Calculated properties

Q: What does r2SCAN+U give for strontium gallium tungsten oxide (SrGaWO₅) in C2/c, #15?
A: The mean net atomic charge of Sr from Bader analysis is 1.66 e, the mean net atomic charge of Ga from Bader analysis is 1.93 e, the mean net atomic charge of W from Bader analysis is 2.93 e and the mean net atomic charge of O from Bader analysis is -1.30 e.